First-principles data

PBEsol + spin-orbit coupling run on Sr₂PdAu₃Al₄ [P4̄m2] finished: ρ(300 K) = 30.0 μΩ cm
DFT (r2SCAN) run on antiperovskite La₃AlN finished: ρ(300 K) = 40.0 μΩ cm
DFT-PBEsol run on discandium carbide (Sc₂C) [I4₁/amd], on the lattice of Sc2O finished: ρ(300 K) = 44.3 μΩ cm
DFT-PBEsol run on Hf₄GeSi [I422] finished: ρ(300 K) = 22.6 μΩ cm
DFT-PBEsol run on Ag3Te2 [P-3m1] finished: ρ(300 K) = 29.6 μΩ cm
DFT-PBEsol run on Ag₂AuCu [P4/mmm] finished: ρ(300 K) = 2.6 μΩ cm
DFT (r2SCAN) run on Pt₂In₃ [P3̄m1] finished: ρ(300 K) = 9.2 μΩ cm
DFT-PBEsol run on As3Te4 [R-3m] finished: ρ(300 K) = 28.5 μΩ cm
PBEsol + spin-orbit coupling run on La₂Au₆Si₃ [P6̄2m] finished: ρ(300 K) = 62.0 μΩ cm
DFT-PBEsol run on ScTi₃N₄ [Pm3̄m] finished: ρ(300 K) = 15.6 μΩ cm
DFT-PBEsol run on Ni3Sn-type LaAl3 [P63/mmc] finished: ρ(300 K) = 24.9 μΩ cm
DFT (r2SCAN) run on C15 HfW₂ [Fd3̄m] finished: ρ(300 K) = 11.0 μΩ cm